First-principles data

Compound & Symmetry & Theory & Result \\
\hline
RhSe$_2$ & No. 58 & r²SCAN+rVV10 & cell volume V (Z = 2) 114.4 Å³; volume per atom 19.07 Å³ \\
Pd$_2$Bi & No. 36 & PBEsol & unit cell volume (24 atoms) 443.8 Å³ \\
Ca$_3$Hf$_2$Ge & No. 227 & r2SCAN & cell volume 2755 Å³; number of atoms in the cell 96; volume per atom 28.70 Å³ \\
HgCl & No. 221 & rev-vdW-DF2 & unit cell volume (2 atoms) 46.56 Å³; volume per atom 23.28 Å³ \\
Na2Se5 & C2/m & r2SCAN & volume of the conventional unit cell (Z = 2) 353.7 Å³ \\
NaZnCl$_3$ & No. 148 & MACE-MPA-0 (machine-learned potential) & conventional cell volume (hexagonal axes, 30 atoms) 693.3 Å³; volume per atom 23.11 Å³ \\
PbSn2ZnSe4 & Cm & PBEsol0+SOC & unit cell volume (16 atoms) 433.9 Å³; volume per atom 27.12 Å³ \\
Sc3Li2Zn & P4/mmm & r2SCAN & conventional cell volume (6 atoms) 121.8 Å³ \\
PtNiCu$_6$ & No. 123 & PET-OMat-S (machine-learned potential) & unit-cell volume (Z = 1) 97.45 Å³ \\
Ag2CdBr4 & Fmm2 & PBEsol & conventional cell volume 856.0 Å³; number of formula units Z 4 \\
Cs & Fm-3m & PBE+D3(BJ) & unit cell volume 465.9 Å³; number of atoms in the cell 4 \\
Au$_6$In$_2$Ag & No. 12 & r2SCAN & unit cell volume 333.4 Å³; number of atoms in the cell 18 \\
In$_3$Al$_2$P$_3$As$_2$ & No. 160 & GFN1-xTB (tight binding) & unit-cell volume (hexagonal axes) 734.3 Å³; number of atoms in the cell 30; volume per atom 24.48 Å³ \\
PrCoGa$_3$ & No. 107 & LDA & unit cell volume 174.1 Å³; number of atoms in the cell 10 \\
Ta$_2$V$_2$WRu & No. 99 & PBEsol & unit-cell volume (Z = 1) 89.79 Å³ \\
MnRuO3(SO4) & Cmc21 & r²SCAN+U+rVV10 & unit cell volume 725.2 Å³; number of atoms in the cell 40; volume per atom 18.13 Å³ \\
NaFeN & No. 14 & r2SCAN & cell volume V (12 atoms) 169.1 Å³ \\
Ga$_2$Al$_2$PSb$_3$ & No. 156 & PBEsol & cell volume V 211.8 Å³; number of formula units Z 1; volume per atom 26.47 Å³ \\
cubic CsPbCl3 & Pm-3m & MACE-MPA-0 (machine-learned potential) & conventional cell volume (5 atoms) 190.3 Å³ \\
LuSi$_2$ & No. 191 & r2SCAN & unit cell volume 53.73 Å³; number of formula units Z 1; volume per atom 17.91 Å³ \\
SnSiGe$_2$ & No. 26 & r2SCAN & unit-cell volume 197.5 Å³; number of formula units Z 2 \\
SrCaRu$_2$O$_6$ & No. 121 & PBE & unit cell volume 241.6 Å³; number of formula units Z 2 \\
LaBi$_2$TiO$_6$ & No. 156 & MACE-MPA-0 (machine-learned potential) & volume of the conventional unit cell 148.0 Å³; number of atoms in the cell 10; volume per atom 14.80 Å³ \\
SnSi$_4$C$_3$Ge$_2$ & No. 160 & PBE & conventional cell volume (hexagonal axes, Z = 3) 473.1 Å³ \\
Pd$_5$In$_8$ & No. 221 & r2SCAN & cell volume V 266.1 Å³; number of atoms in the cell 13 \\
ScGa3Al2N6 & P3m1 & PBEsol & unit cell volume (Z = 1) 138.3 Å³; volume per atom 11.53 Å³ \\
TiTcO$_4$ & No. 13 & r²SCAN+U & volume of the unit cell (12 atoms) 127.3 Å³ \\
Ta$_4$CoSi & No. 67 & r2SCAN & unit-cell volume 377.3 Å³; number of atoms in the cell 24; volume per atom 15.72 Å³ \\
cubic Laves phase NbCr$_2$ & - & PBE & volume of the conventional unit cell (Z = 8) 334.3 Å³ \\
InGaPSb & No. 160 & SevenNet-l3i5+D3(BJ) (machine-learned potential) & unit cell volume (hexagonal axes) 649.1 Å³; number of formula units Z 6 \\
Cs$_2$TiNbSe$_6$ & No. 8 & r²SCAN+rVV10 & unit cell volume (Z = 2) 593.6 Å³ \\
Mn$_3$Fe$_3$Ga$_2$C$_2$ & No. 115 & MACE-MPA-0 (machine-learned potential) & unit cell volume 111.9 Å³; number of formula units Z 1 \\